DFT results

Formula  Space group  Case  Functional  Remark  Calculated band gap [eV]
SrMg₂AsSb  #156  -  vdW-DF  -  0.97
SrThTa₂O₈  #5  -  r²SCAN  -  4.72
Nd₃CuGeS₇  #173  -  r²SCAN  4f levels left out  1.93
Sc3Hf2AlRh6  Immm  -3.6% biaxial strain in the (010) plane, other dimensions held  HSE  -  0.00